Task: estimate the LDA result for cubic CrRb3H6 [Fm-3m].
Answer: volume of the unit cell 629.6 Å³ and number of atoms in the cell 40

Task: estimate the GFN1-xTB (tight binding) result for rhombohedral Ag5AuCl6 [R3].
Answer: unit-cell volume (hexagonal axes, Z = 3) 998.0 Å³ and volume per atom 27.72 Å³

Q: What does HSE give for CuNiSn4 [R-3m]?
A: The unit cell volume (hexagonal axes, 18 atoms) is 380.3 Å³.

Q: What does GGA-PBEsol give for cubic sodium bismuthide?
A: The unit-cell volume is 439.1 Å³, the number of atoms in the cell is 16 and the volume per atom is 27.44 Å³.

Q: What does rVV10 give for cubic lead zirconate [Pm-3m]?
A: The unit-cell volume (Z = 1) is 73.92 Å³.

Q: What does r²SCAN give for monoclinic SnSi3S8 [C2]?
A: The unit cell volume is 575.2 Å³ and the number of formula units Z is 2.

Q: What does GGA-PBE give for orthorhombic PdPtGeSi [Pmc21]?
A: The conventional cell volume is 128.2 Å³ and the number of formula units Z is 2.

Task: estimate the PBE+D3(BJ) result for rhombohedral BiSbTe3 [R3m].
Answer: unit cell volume (hexagonal axes, Z = 3) 488.4 Å³

Task: estimate the SOGGA11 result for rhombohedral ZnHg3SnTe5 [R3m].
Answer: cell volume (hexagonal axes, 30 atoms) 1168 Å³

Q: What does HSE give for Li2BaTiO4 [I-42m]?
A: The volume of the conventional unit cell (Z = 2) is 212.1 Å³.

Q: What does r²SCAN give for hexagonal VRu3Ta2N6 [P-6m2]?
A: The conventional cell volume (Z = 1) is 123.7 Å³.

Q: What does r²SCAN give for trigonal Al3Ti3CN5 [P3m1]?
A: The unit cell volume (Z = 1) is 108.9 Å³.

Task: estimate the rVV10 result for MnPdO4 [C2/m] (remark: not the ground state).
Answer: cell volume (Z = 2) 134.7 Å³

Q: What does LDA give for hexagonal mercury telluride (HgTe) [P6422]?
A: The unit-cell volume (Z = 3) is 182.1 Å³.

Task: estimate the GGA-PBEsol result for hexagonal ZnCuRhY3Mg3 [P-62c].
Answer: unit cell volume 374.1 Å³ and number of formula units Z 2

Task: estimate the r²SCAN+rVV10 result for Ti4O [Pm-3m].
Answer: cell volume 70.83 Å³, number of atoms in the cell 5 and volume per atom 14.17 Å³

Q: What does r²SCAN give for rhombohedral Ta8Ag7NaO24 [R3]?
A: The cell volume V (hexagonal axes) is 1621 Å³, the number of formula units Z is 3 and the volume per atom is 13.51 Å³.

Q: What does r²SCAN give for hexagonal Ni3Ti3Ge2Si [P-62m]?
A: The volume of the conventional unit cell is 120.8 Å³ and the number of formula units Z is 1.

Task: estimate the MACE-MPA-0+D3(BJ) (machine-learned potential) result for Mg2BrCl3 [P-1].
Answer: unit cell volume 280.6 Å³ and number of atoms in the cell 12

Task: estimate the r²SCAN result for Ni3CuAl2 [Cmmm].
Answer: cell volume V (12 atoms) 137.5 Å³

Q: What does r²SCAN give for Mn3FeN4 [I-42m]?
A: The volume of the unit cell (Z = 2) is 176.3 Å³.

Q: What does WC give for Y2N [P-3m1]?
A: The cell volume V (Z = 1) is 61.41 Å³.

Task: estimate the r²SCAN+rVV10 result for Zr3NbIn2C2 [P3m1].
Answer: unit cell volume (8 atoms) 140.3 Å³

Q: What does r²SCAN give for hexagonal Sn3Pt2NiSc3 [P-62m]?
A: The unit cell volume (9 atoms) is 168.1 Å³.